{"compound": "MgSbF5", "space_group": "C2/c, No. 15", "method": "r2SCAN+rVV10", "unit cell volume (Z = 4) [Å³]": 388.1}